Computed values

Formula  Symmetry  Functional  Result
Nb₆C₃N₂  C2/m  DFT-PBEsol  conventional cell volume (22 atoms) 257.6 Å³; volume per atom 11.71 Å³
Pt₂Cu₃Ag  P3m1  DFT-PBEsol  conventional cell volume (Z = 1) 81.64 Å³; volume per atom 13.61 Å³
BiSbTe3  C2/m  PET-OMAD-S (machine-learned potential)  conventional cell volume (20 atoms) 642.3 Å³
Al₂Au₅Zr  P4/mmm  DFT (r2SCAN)  conventional cell volume 138.8 Å³; number of atoms in the cell 8
YLu5Al2N2  I4/mmm  MACE-MPA-0 (machine-learned potential)  conventional cell volume (20 atoms) 406.1 Å³
SnGe₇  P3m1  DFT-PBE  conventional cell volume (8 atoms) 203.2 Å³
Zn₂CdMg₂S₅  I4̄m2  MACE-MPA-0 (machine-learned potential)  conventional cell volume 450.3 Å³; number of formula units Z 2
Rb₄TeSeS₄  Cm  hybrid DFT (HSE06)  conventional cell volume 658.4 Å³; number of formula units Z 2
Ga₃Te₂Se  C2/m  PET-OMAD-S+D3(BJ) (machine-learned potential)  conventional cell volume 629.1 Å³; number of atoms in the cell 24
Al₃Ti₂  I4/mmm  DFT-PBEsol  conventional cell volume 158.4 Å³; number of formula units Z 2
ScAuO₂  P6₃/mmc  PET-OMat-S (machine-learned potential)  conventional cell volume 113.6 Å³; number of atoms in the cell 8
Ni4MnO8  C2/m  DFT (r2SCAN)  conventional cell volume 258.7 Å³; number of formula units Z 2
Ir₂Nb  I4₁/amd  DFT-PBEsol  conventional cell volume 359.8 Å³; number of atoms in the cell 24
PbLi₂GeS₄  I4̄2m  DFT (r2SCAN)  conventional cell volume 334.9 Å³; number of formula units Z 2
FeGa3  P42/mnm  r2SCANh  conventional cell volume (16 atoms) 245.6 Å³
Cd₂NaCsS₃  R3m  hybrid DFT (HSE06)  conventional cell volume (hexagonal axes) 578.8 Å³; number of atoms in the cell 21; volume per atom 27.56 Å³
SiGe  Imm2  optB88-vdW  conventional cell volume 265.1 Å³; number of formula units Z 6
Li₂NaAsO₄  I4̄2m  DFT (r2SCAN)  conventional cell volume (16 atoms) 176.8 Å³
Ag₂FCl  P4/mmm  PBE+D3(BJ)  conventional cell volume 72.96 Å³; number of atoms in the cell 4
HgMg₃O₄  Pmmm  BLYP+D3  conventional cell volume 89.25 Å³; number of formula units Z 1
LuCaSi₂  Pmma  DFT (r2SCAN)  conventional cell volume (Z = 4) 345.3 Å³
AlIn₃Sc₃N₇  R3m  DFT (r2SCAN)  conventional cell volume (hexagonal axes) 481.8 Å³; number of formula units Z 3; volume per atom 11.47 Å³
D019 PtCo₃  -  DFT (r2SCAN)  conventional cell volume 95.92 Å³; number of formula units Z 2
AuNaCl₄  C2/c  MACE-MPA-0 (machine-learned potential)  conventional cell volume (Z = 4) 698.3 Å³